r²SCAN+U, quasi-harmonic to first order, at constant pressure, with the electrons' part, if any gives Sr6Ni5O15 [R32] a r2SCAN+U isobaric heat capacity at 300 K of 517 J/(mol K).
r²SCAN+U, quasi-harmonic to first order, at constant pressure, with the electrons' part, if any gives olivine lithium nickel phosphate (LiNiPO4) a r2SCAN+U isobaric heat capacity at 300 K of 120.4 J/(mol K).